First-principles data

[r2SCAN+rVV10] K₃Au(N₃)₂ (P3̄m1), gap: HSE06, wavelength: 589, thickness: 500: calculated Kane energy parameter of the lowest vertical band-to-band transition = 4.49 eV
[PET-OMAD-S (machine-learned potential)] TaNbN (P4/nmm): elastic stiffness coefficient c44 = 78.43 GPa, Poisson's ratio (Hill) = 0.320, longitudinal acoustic velocity (polycrystalline average) = 5.412 km/s, transverse acoustic velocity vT in polycrystalline form = 2.786 km/s, elastic Debye temperature θD = 395.6 K
[MACE-MPA-0 (machine-learned potential)] VWCN (P3m1): lowest optical phonon frequency at Γ (imaginary shown as negative) = 146.9 cm⁻¹
[PET-OMAD-S (machine-learned potential)] In₅P₃Sb₂ (I4̄m2): bulk modulus B0 = 54 GPa